Computed values

| crystal | symmetry | system | functional | result |
|---|---|---|---|---|
| orthorhombic Ca₃P₄ | Fdd2, #43 | conduction-band electrons | HSE06+SOC | Seebeck coefficient at 900 K (doping 1e+18 per cm³) -690 μV/K; Seebeck coefficient at 900 K (doping 1e+19 per cm³) -492 μV/K; Seebeck coefficient at 900 K (doping 1e+20 per cm³) -296 μV/K; Seebeck coefficient at 900 K (doping 1e+21 per cm³) -117 μV/K |
| triclinic C₂₆H₂₄CoN₁₀O₄S₄ | P1̄, #2 | - | r²SCAN+rVV10 | site moments (Co) 2.58 μB |